{"formula": "Ni₇Ge₂Si", "sg": "I4/mmm, no. 139", "xc": "r2SCAN", "average volume of nickel atoms by Bader partitioning [Å3]": 11.6, "average volume of germanium atoms by Bader partitioning [Å3]": 13.9, "average volume of silicon atoms by Bader partitioning [Å3]": 11.1}
{"formula": "Ca3MgPd8", "sg": "R3m", "xc": "r2SCAN", "average volume of calcium atoms by Bader partitioning [Å3]": 13.4, "average volume of magnesium atoms by Bader partitioning [Å3]": 7.6, "average volume of palladium atoms by Bader partitioning [Å3]": 21.5}
{"formula": "PbFe₃(CO₃)₄", "sg": "C2, no. 5", "xc": "r²SCAN+U", "average volume of lead atoms by Bader partitioning [Å3]": 19.8, "average volume of iron atoms by Bader partitioning [Å3]": 9.9, "average volume of carbon atoms by Bader partitioning [Å3]": 3.0, "average volume of oxygen atoms by Bader partitioning [Å3]": 13.3}
{"formula": "YMg₂Al₉", "sg": "R-3m, no. 166", "xc": "r2SCAN", "average volume of yttrium atoms by Bader partitioning [Å3]": 17.2, "average volume of magnesium atoms by Bader partitioning [Å3]": 7.3, "average volume of aluminum atoms by Bader partitioning [Å3]": 21.3}
{"formula": "Mg5In2Sn2", "sg": "C2/m", "xc": "r2SCAN", "average volume of magnesium atoms by Bader partitioning [Å3]": 8.9, "average volume of indium atoms by Bader partitioning [Å3]": 36.6, "average volume of tin atoms by Bader partitioning [Å3]": 49.5}
{"formula": "Na2LiCuF6", "sg": "P21/c", "xc": "r2SCAN", "average volume of sodium atoms by Bader partitioning [Å3]": 8.0, "average volume of lithium atoms by Bader partitioning [Å3]": 2.9, "average volume of copper atoms by Bader partitioning [Å3]": 6.9, "average volume of fluorine atoms by Bader partitioning [Å3]": 13.6}
{"formula": "GeS₂ (germanium disulfide)", "sg": "P4₂/nmc, no. 137", "xc": "r²SCAN+rVV10", "average volume of germanium atoms by Bader partitioning [Å3]": 12.8, "average volume of sulfur atoms by Bader partitioning [Å3]": 26.8}
{"formula": "NbMoGaC", "sg": "P63mc", "xc": "r2SCAN", "average volume of niobium atoms by Bader partitioning [Å3]": 13.6, "average volume of molybdenum atoms by Bader partitioning [Å3]": 14.0, "average volume of gallium atoms by Bader partitioning [Å3]": 17.8, "average volume of carbon atoms by Bader partitioning [Å3]": 10.1}